First-principles data

Q: What does DFT-PBEsol give for Lu$_2$ZrB$_6$ in R-3m, rhombohedral?
A: The volume of the conventional unit cell (hexagonal axes, 27 atoms) is 286.2 Å³.

Q: What does DFT-r2SCAN give for Ge$_9$Si in I-4, tetragonal?
A: The volume of the conventional unit cell is 450.6 Å³ and the number of formula units Z is 2.